Computed values

- AlN, nearest-neighbor Hf(Al)–Nᵢ pair: HSE06 hybrid DFT binding energy (EF at the VBM, energy released on pairing) -1.30 eV, binding energy (EF at midgap, energy released on pairing) 1.63 eV, binding energy (EF at the CBM, energy released on pairing) 2.14 eV, binding energy (neutral pair from neutral constituents, energy released on pairing) 3.86 eV
- α-quartz SiO₂ (No. 154), nearest-neighbor Mg(Si)–Liᵢ pair: r2SCAN meta-GGA (remark: the host may rearrange around Mg_Si(0)) binding energy ((Mg(Si)–Liᵢ)⁺ from Mg(Si)⁰ + Liᵢ⁺, energy released on pairing) 0.70 eV
- ZrHfO₄ (No. 7), nearest-neighbor La(Zr)–Ta(Hf) pair, atomically ordered alloy: PBE0 (remark: some electrons of La_Zr–Ta_Hf(-4) may be the host's own; some electrons of Ta_Hf(-3) may be the host's own) binding energy ((La(Zr)–Ta(Hf))⁴⁻ from La(Zr)⁻ + Ta(Hf)³⁻, energy released on pairing) 0.11 eV
- A-La₂O₃, nearest-neighbor N(O)–Zr(La) pair: r2SCAN meta-GGA (remark: the host may rearrange around N_O–Zr_La(+5); N_O–Zr_La(+5) may not be converged; N_O(+4) may not be converged) binding energy ((N(O)–Zr(La))⁵⁺ from N(O)⁴⁺ + Zr(La)⁺, energy released on pairing) 0.39 eV
- m-HfO₂, nearest-neighbor F(O)–In(Hf) pair: HSE06 hybrid DFT binding energy (EF at midgap, energy released on pairing) 0.55 eV, binding energy (EF at the CBM, energy released on pairing) 1.24 eV, binding energy (neutral pair from neutral constituents, energy released on pairing) 5.50 eV
- wurtzite GaN (P63mc), P on N's site next to P on N's site: HSE06 hybrid DFT binding energy (EF at the VBM, energy released on pairing) 1.34 eV, binding energy (EF at midgap, energy released on pairing) -0.02 eV, binding energy (EF at the CBM, energy released on pairing) -0.02 eV, binding energy (neutral pair from neutral constituents, energy released on pairing) -0.02 eV
- ZnTe, nearest-neighbor Cl(Te)–Cl(Te) pair: r2SCAN meta-GGA (remark: the host may rearrange around Cl_Te–Cl_Te(-2); the host may rearrange around Cl_Te(-1)) binding energy ((Cl(Te)–Cl(Te))²⁻ from Cl(Te)⁻ + Cl(Te)⁻, energy released on pairing) 0.14 eV
- Ge, nearest-neighbor B(Ge)–Liᵢ pair: r2SCAN meta-GGA binding energy ((B(Ge)–Liᵢ)⁰ from B(Ge)⁻ + Liᵢ⁺, energy released on pairing) 0.30 eV